Calculated properties

Ag₇Pb₃ [C2/m, no. 12] by SevenNet-l3i5 (machine-learned potential) -> volume of the unit cell (20 atoms) 433.4 Å³
TiCu₅Sb [P4/mmm, no. 123] by DFT-r2SCAN -> volume of the unit cell 104.5 Å³, number of atoms in the cell 7
C₄H₇BrINTe₂ [Cc, no. 9] by DFT-PBEsol -> volume of the unit cell (64 atoms) 1017 Å³
SrPd₃Sb [P4mm, no. 99] by DFT-r2SCAN -> volume of the unit cell (5 atoms) 109.5 Å³, volume per atom 21.91 Å³